Crystal & Space group & experiment & Method & Result \\
\hline
LaCrO3 & Pm-3m & - & HSE06 hybrid DFT & electronic dielectric constant 5.16; optical refractive index 2.27; optical birefringence 0.000; reflectance in the transparent region below the gap 0.151; electronic polarisability 8.07 Å³ per formula unit \\
ZnBr$_{2}$ & I4$_{1}$/acd & refractive index = 1.818 (at 589 nm) & r2SCAN and r2SCAN+rVV10 & electronic dielectric constant 3.43; ionic dielectric constant 1.68; optical refractive index 1.85; optical birefringence 0.019; reflectance in the transparent region below the gap 0.089; electronic polarisability 9.16 Å³ per formula unit \\
SrGa$_{4}$O$_{7}$ & C2/c & - & r2SCAN meta-GGA & electronic dielectric constant 3.11; ionic dielectric constant 6.35; optical refractive index 1.76; optical birefringence 0.039; reflectance in the transparent region below the gap 0.076; electronic polarisability 16.8 Å³ per formula unit \\
K$_{2}$IrF$_{6}$ & P$\bar{3}$m1 & - & r2SCAN and HSE06 & electronic dielectric constant 2.28; ionic dielectric constant 3.92; optical refractive index 1.51; optical birefringence 0.032; reflectance in the transparent region below the gap 0.041; electronic polarisability 9.41 Å³ per formula unit \\
ZnNiSi$_{2}$O$_{6}$ & C2/c & - & HSE06, on the structure from r2SCAN+U & electronic dielectric constant 3.04 \\
SrGeOS$_{2}$ & P2$_{1}$2$_{1}$2$_{1}$ & - & r2SCAN meta-GGA & electronic dielectric constant 3.92; ionic dielectric constant 5.38; optical refractive index 1.98; optical birefringence 0.128; reflectance in the transparent region below the gap 0.108; electronic polarisability 13.6 Å³ per formula unit \\
spinel Li$_{2}$ZnCl$_{4}$ & - & - & r2SCAN meta-GGA & electronic dielectric constant 2.97; ionic dielectric constant 5.07; optical refractive index 1.72; optical birefringence 0.000; reflectance in the transparent region below the gap 0.071; electronic polarisability 13.0 Å³ per formula unit \\
Mg$_{4}$Mo$_{2}$O$_{9}$ & C2/c & - & r2SCAN+U and HSE06 & electronic dielectric constant 4.06; ionic dielectric constant 10.2; optical refractive index 2.01; optical birefringence 0.073; reflectance in the transparent region below the gap 0.113; electronic polarisability 19.2 Å³ per formula unit \\